Crystal, Functional, Open-circuit voltage [V]
"Ga20In16N36:Ca (thickness 400 nm, background doping 3e16 cm⁻³)", drift-diffusion with HSE06 capture coefficients and PBE+U band edges corrected to HSE06, 1.43